First-principles data

According to r²SCAN, orthorhombic La6IrZn5 intermetallic (space group Cmmm) has a DOS at EF with SOC of 0.73 per eV per atom and a cohesion energy calculated with SO coupling of 3.48 eV/atom.
According to r²SCAN+rVV10, SnGeSe2 (space group Pmn21) (+0.5% uniaxial strain along [100]) has a unit-cell edge length a of 3.983 Å, a b-axis lattice constant of 11.23 Å, a lattice constant c of 4.555 Å, a ρ_calc of 5.692 g/cm^3, an avg. NN distance rNN of 2.653 Å and a smallest first-neighbour distance of tin of 2.754 Å.
At the r²SCAN level, monoclinic strontium silver oxide SrAgO2 (space group C2/m) (at 600 K) shows a median phonon mean free path for heat conduction of 7.5 nm, a median group velocity of heat-carrying phonons of 2.0 km/s and a median lifetime of heat-carrying phonons of 4.5 ps.
According to r²SCAN+rVV10, trigonal strontium tin arsenide Sr3Sn4As5 (space group P-3m1) has a computed bandgap of 0.00 eV.
At the r²SCAN+rVV10 shifted to the HSE06 gap level, rhombohedral perovskite cesium triiodogermanate shows a zero-frequency electronic refractive index of 2.61, a high-frequency dielectric constant of 6.83, a real part of the complex refractive index at 589 nm of 3.18, a double refraction at long wavelengths of 0.018, a Δn(589 nm) of 0.087 and a direct absorption edge (α = 1 μm⁻¹) of 1.19 eV.
At the r²SCAN level, rhombohedral BaSn(IO3)6 (space group R3) shows a cell volume per atom of 16.2 Å^3/atom.
At the r²SCAN level, orthorhombic TaRuRhPd intermetallic (space group Pmmm) shows an electric field gradient Vzz at Ta of -2.48 ×10²¹ V/m², an electric field gradient asymmetry η at the tantalum nucleus of 0.77, an absolute value of the nuclear quadrupole coupling constant of tantalum of 190 MHz, a position of the highest-frequency peak in the tantalum NQR spectrum of 38.2 MHz, an electric field gradient Vzz at Ru of -3.98 ×10²¹ V/m² and an electric field gradient asymmetry η at the ruthenium nucleus of 0.50.
According to r²SCAN with HSE06's opening, the amorphous-SiO2/mostly crystalline HfO2 interface with an oxide layer of Nb and Y in a 50:50 ratio (remark: a learned potential made the glass) has a computed electronic band gap of the slab model of 4.392 eV.